Within r2SCAN+rVV10, ZnIn2SnSb4 (space group I-42m) is found to have a pressure dependence ∂ν_i/∂P of the highest-frequency vibration of 7.2 cm-1/GPa, a Gruneisen parameter of the highest phonon mode of 1.76, a minimum Grüneisen coefficient of vibrational modes with wavenumbers of at least 50 cm-1 of -0.5 and a K of 47 GPa.